{"compound": "SbSe2", "space_group": "C2/m, No. 12", "method": "r2SCAN+rVV10", "C46 [GPa]": -7.6}
{"compound": "Pd4SnSb3", "space_group": "Imm2, No. 44", "method": "DFT-r2SCAN", "C44 [GPa]": 52.5, "C55 [GPa]": 20.3, "C66 [GPa]": 51.5}
{"compound": "La2Ir4ZnSb3", "space_group": "P-4m2, No. 115", "method": "DFT-r2SCAN", "C11 [GPa]": 207, "C12 [GPa]": 89.2, "C13 [GPa]": 128, "C33 [GPa]": 207, "C44 [GPa]": 53.3, "C66 [GPa]": 46.8}
{"compound": "La3ScS6", "space_group": "Pnnm, No. 58", "method": "DFT-r2SCAN", "C11 [GPa]": 121, "C12 [GPa]": 56.2, "C13 [GPa]": 47.0, "C22 [GPa]": 110, "C23 [GPa]": 50.4, "C33 [GPa]": 143}
{"compound": "AuGaS2", "space_group": "Cc, No. 9", "method": "DFT-r2SCAN", "C11 [GPa]": 79.0, "C12 [GPa]": 23.0, "C13 [GPa]": 35.2, "C22 [GPa]": 36.8, "C23 [GPa]": 20.9, "C33 [GPa]": 40.5}
{"compound": "Li2BeSiO4", "space_group": "Pc", "method": "DFT-r2SCAN", "C46 [GPa]": -1.6}
{"compound": "Cu2GaTeS2", "space_group": "Cc", "method": "DFT-r2SCAN", "C46 [GPa]": -9.9}
{"compound": "Cu2Cr3TiSe8", "space_group": "R-3m, No. 166", "method": "DFT-r2SCAN", "C11 [GPa]": 125, "C12 [GPa]": 62.8, "C13 [GPa]": 58.0, "C33 [GPa]": 115, "C44 [GPa]": 29.0, "C14 [GPa]": 1.5}
{"compound": "orthoferrite SmFeO3", "space_group": "Pnma", "method": "r2SCAN+U", "C11 [GPa]": 279, "C12 [GPa]": 139, "C13 [GPa]": 146, "C22 [GPa]": 295, "C23 [GPa]": 133, "C33 [GPa]": 303}
{"compound": "Ti4V2Mo5", "space_group": "P-1, No. 2", "method": "DFT-r2SCAN", "C11 [GPa]": 230, "C12 [GPa]": 134, "C13 [GPa]": 141, "C22 [GPa]": 247, "C23 [GPa]": 148, "C33 [GPa]": 255}
{"compound": "Pd2RhTe2", "space_group": "Ibam, No. 72", "method": "DFT-r2SCAN", "C11 [GPa]": 178, "C12 [GPa]": 82.7, "C13 [GPa]": 76.5, "C22 [GPa]": 180, "C23 [GPa]": 89.8, "C33 [GPa]": 174}
{"compound": "SrCaAuAl", "space_group": "Amm2, No. 38", "method": "DFT-r2SCAN", "C11 [GPa]": 54.0, "C12 [GPa]": 28.5, "C13 [GPa]": 24.7, "C22 [GPa]": 37.5, "C23 [GPa]": 33.1, "C33 [GPa]": 43.7}
{"compound": "C6H12Br2N4NiO2", "space_group": "P2_1/c, No. 14", "method": "r2SCAN+rVV10", "C44 [GPa]": 7.2, "C55 [GPa]": 5.9, "C66 [GPa]": 8.0, "C15 [GPa]": 0.9, "C25 [GPa]": 0.3, "C35 [GPa]": -0.7}
{"compound": "Ag2ZnSiO4", "space_group": "I-4, No. 82", "method": "DFT-r2SCAN", "C16 [GPa]": -3.2}
{"compound": "MnVF5", "space_group": "C2/c, No. 15", "method": "r2SCAN+U", "C11 [GPa]": 195, "C12 [GPa]": 24.4, "C13 [GPa]": 67.6, "C22 [GPa]": 165, "C23 [GPa]": 57.8, "C33 [GPa]": 129}
{"compound": "Ta3P6TeO24", "space_group": "R3, No. 146", "method": "DFT-r2SCAN", "C11 [GPa]": 101, "C12 [GPa]": 39.0, "C13 [GPa]": 36.8, "C33 [GPa]": 58.8, "C44 [GPa]": 35.2, "C14 [GPa]": -12.2}
{"compound": "AgMn2InSe4", "space_group": "I-42m, No. 121", "method": "r2SCAN+rVV10 and HSE06", "C11 [GPa]": 65.6, "C12 [GPa]": 49.4, "C13 [GPa]": 49.1, "C33 [GPa]": 63.4, "C44 [GPa]": 18.0, "C66 [GPa]": 18.9}
{"compound": "Ba2Cu(AsO4)2", "space_group": "C2/m, No. 12", "method": "DFT-r2SCAN", "C46 [GPa]": 2.5}
{"compound": "CuCo3S8", "space_group": "R-3, No. 148", "method": "DFT-r2SCAN", "C11 [GPa]": 183, "C12 [GPa]": 77.8, "C13 [GPa]": 62.2, "C33 [GPa]": 209, "C44 [GPa]": 51.6, "C14 [GPa]": -16.6}
{"compound": "KLaGeSe4", "space_group": "P2_1, No. 4", "method": "r2SCAN+rVV10", "C11 [GPa]": 55.9, "C12 [GPa]": 13.9, "C13 [GPa]": 12.7, "C22 [GPa]": 50.2, "C23 [GPa]": 10.0, "C33 [GPa]": 35.2}
{"compound": "bazirite (BaZrSi3O9)", "method": "DFT-r2SCAN", "C11 [GPa]": 172, "C12 [GPa]": 69.2, "C13 [GPa]": 80.2, "C33 [GPa]": 188, "C44 [GPa]": 51.9}
{"compound": "CaV4O6", "space_group": "P21/m", "method": "r2SCAN+U", "C46 [GPa]": -1.3}
{"compound": "Sr5Ge2N6", "space_group": "C2/c, No. 15", "method": "DFT-r2SCAN", "C46 [GPa]": -9.0}
{"compound": "C18H18Cl2N2O2", "space_group": "P-1, No. 2", "method": "r2SCAN+rVV10", "C44 [GPa]": 5.0, "C55 [GPa]": 6.0, "C66 [GPa]": 6.9, "C14 [GPa]": 0.8, "C15 [GPa]": 0.7, "C16 [GPa]": 0.4}